First-principles data

Ca2 La1 Ni3 Pt6 in R3̄m, no. 166
functional: r2SCAN
conventional cell volume (hexagonal axes, 36 atoms): 622.1 Å³

CuAu-ordered CuAlS₂
functional: PET-OMAD-S (machine-learned potential)
conventional cell volume (Z = 1): 72.08 Å³
volume per atom: 18.02 Å³

Cd2 S2 Se1 Zn1 in P3m1, no. 156
functional: Stillinger-Weber (force field)
conventional cell volume: 144.0 Å³
number of formula units Z: 1

Bi1 O4 Ta1 in C2/c, no. 15
functional: r2SCAN+rVV10
conventional cell volume: 312.7 Å³
number of formula units Z: 4

Nb3 Ta2 W1 in Cmmm, no. 65
functional: PBEsol
conventional cell volume (12 atoms): 206.3 Å³

N4 Si2 Zr1 in I4̄2d, no. 122
functional: LDA
conventional cell volume: 287.0 Å³
number of formula units Z: 4

Hf3 O8 Sn1 in Immm, no. 71
functional: PET-OMAD-S (machine-learned potential)
conventional cell volume (Z = 2): 296.3 Å³

Cs₂AgInCl₆ double perovskite
functional: revPBE
conventional cell volume (40 atoms): 1299 Å³